Simulation summary

SevenNet-0 (machine-learned potential) predicts that CaNiSb2 [P4/nmm] has a ΔE_f of -0.6 eV per atom.
r2SCAN+U predicts that RbCu₂F₄ [C2/c, monoclinic] has a ΔE_f of -2.0 eV per atom.
PET-OMat-S (machine-learned potential) predicts that Zr₂FeHg [P4/mmm, tetragonal] has a lowest q = 0 optical phonon frequency ν_opt (minus sign if imaginary) of 79.02 cm⁻¹.
r2SCAN meta-GGA predicts that Ti₂CrMo [P4/mmm, tetragonal] has an electronic DOS in a window of about ±0.2 eV centered on the Fermi energy of 0.907 states/eV per atom, an average Fermi velocity of 3.723 10⁵ m/s, an electron spin polarization in an energy window around E_F of -16.12 % and a maximum site-projected spin moment of 2.824 μB.
r2SCAN+U predicts that CrTc₂O₂F₇ (101̄) [C2, monoclinic] has a workfunction of 6.1 eV.
r2SCAN+rVV10 shifted to the HSE06 gap predicts that Rb₂HgNp₃S₈ [R3m, rhombohedral] has a computed energy difference ΔE (absorption onset minus band gap) of 0.15 eV, a direct absorption onset at α = 10 μm⁻¹ of 2.85 eV, a direct optical absorption coefficient α at λ = 589 nm of 0.00 per μm and a theoretical maximum power conversion efficiency of a 0.5 μm thick solar cell from direct absorption of 13.2 %.
PET-OMat-S (machine-learned potential) gives V4Co5Bi5 [I-4] a bulk modulus B of 96 GPa.
r2SCAN+rVV10 predicts that BiNF₃ [C2/c, monoclinic] has a vibrational Helmholtz free energy at 50 K of 50 meV atom⁻¹, a vibrational Helmholtz free energy at 100 K of 45 meV atom⁻¹, a vibrational Helmholtz free energy at 200 K of 26 meV atom⁻¹, a vibrational Helmholtz free energy at 298 K of -3 meV atom⁻¹, a vibrational Helmholtz free energy at 600 K of -133 meV atom⁻¹ and a vibrational Helmholtz free energy at 1000 K of -362 meV atom⁻¹.
r2SCAN meta-GGA gives Ba₂Pt₃CuGe₄ [P4̄m2, tetragonal] a mean Bader effective charge Q_B of Ba of 1.28 e, a mean Bader effective charge Q_B of Pt of -1.04 e, a mean Bader effective charge Q_B of Cu of -0.05 e and a mean Bader effective charge Q_B of Ge of 0.15 e.
r2SCAN meta-GGA gives Th2SiO6 [C2/c] a magnetic moment per atom of 0.0 μ_B/atom.
r2SCAN+rVV10 predicts that NH4(HF)4F [I41/a] has an energy above hull (E_hull) of 3 meV atom⁻¹, a cohesive energy of the solid of 3.40 eV per atom and a calculated density of 1.53 g/cm³.
r2SCAN + SOC gives holes in Sr2CaAsN [Imma] (remark: The undoped crystal's own electrons and holes change the coefficient by 10 μV/K or more up to 10¹⁸ per cm³ at 900 K, and the second set's often at heavier doping and lower temperature too. Those values hang on the gap, and on giving electrons and holes the same relaxation time. r2SCAN usually makes a gap too narrow. HSE06 gives these bands a gap of 1.09 eV) a maximum power factor divided by relaxation time at 300 K of 8.3 ×10¹⁰ W/(m K² s), a maximum power factor divided by relaxation time at 600 K of 29 ×10¹⁰ W/(m K² s) and a maximum power factor divided by relaxation time at 900 K of 51 ×10¹⁰ W/(m K² s).
r2SCAN meta-GGA gives rutile MgF₂ [P4₂/mnm, tetragonal] an effective mass of conduction electrons within the a–b plane of 0.55 mₑ and an electron effective mass m_e* along the c direction of 0.52 mₑ.
r2SCAN meta-GGA predicts that AcOCl [P4/nmm, tetragonal] (600 K) has a κ_ph of 2.6 W/mK, a lattice thermal conductivity κ_pure of isotopically pure material of 2.6 W/mK, a lattice thermal conductivity κ_L for 100 nm grains of 2.2 W/mK, a lattice heat diffusivity of 1.4 mm²/s, a constant-volume heat capacity of 1.87 MJ/(m³ K) and a heat-capacity-weighted relative anharmonic linewidth (% of phonon frequency) of 3.6.
r2SCAN shifted to the HSE06 gap gives YCuMgSe₃ [Cmcm, orthorhombic] a n(0) of 2.74, a high-frequency dielectric constant of 7.52, a RI at 589 nm of 3.07, a Δn (long-wavelength limit) of 0.058, a birefringence at 589 nm of 0.148 and a direct absorption onset at α = 1 μm⁻¹ of 2.18 eV.
r2SCAN+U shifted to the HSE06 gap gives AcCoIrO₆ [P312, trigonal] an index of refraction at 589 nm for light polarized perpendicular to the c-axis of 3.25 and a refractive index for 589 nm light polarised parallel to the c-axis of 3.62.
r2SCAN meta-GGA predicts that Ni₄Si [I4/m, tetragonal] has a modulus of rigidity (G) of 70 GPa and a Young's modulus (Y) of 191 GPa.
r2SCAN+rVV10 predicts that MoNS [R3̄m, rhombohedral] has a computed minimum vertical gap between the valence and conduction bands of 1.75 eV.
r2SCAN meta-GGA gives Ba₂AuZnGe₂ [P6̄m2, hexagonal] a spectral position of the reflectivity minimum of 440 nm and a reflectance at the dip minimum of 26 %.
HSE06 + SOC predicts that the Ga₀.₄₃₇₅In₀.₅₆₂₅As/In₀.₂₅Al₀.₇₅As₀.₈₁₂₅Sb₀.₁₈₇₅ heterojunction, coherently strained to (001)-oriented InP has a conduction band offset ΔE_c (positive if lower in Ga0.4375In0.5625As) of 0.877 eV, a valence band offset ΔE_v (positive if lower in In₀.₂₅Al₀.₇₅As₀.₈₁₂₅Sb₀.₁₈₇₅) of 0.173 eV, a computed energy gap of Ga0.4375In0.5625As of 0.601 eV and a computed energy gap of In₀.₂₅Al₀.₇₅As₀.₈₁₂₅Sb₀.₁₈₇₅ of 1.65 eV.
r2SCAN meta-GGA gives Sr10(O2)(PO4)6 [P-3] a modulus of rigidity (G) of 43 GPa and a Young's modulus (Y) of 109 GPa.
HSE06 hybrid DFT gives F on O's site next to P on Si's site in ZrSiO4 [I41/amd] (remark: shallow levels aren't counted) a maximum stable charge of 2 e.
HLE17 gives Mg3CdHg2Se6 [C2/m] (remark: doubtful) a directional harmonic mean hole mass ⟨1/m_h*⟩⁻¹ of 1.000 mₑ.
r2SCAN meta-GGA predicts that Ni3Al5 [C2/c] has a Ni-3d N(E_F) per eV per Ni atom of 0.23 and an Al-3p N(E_F) per eV per Al atom of 0.15.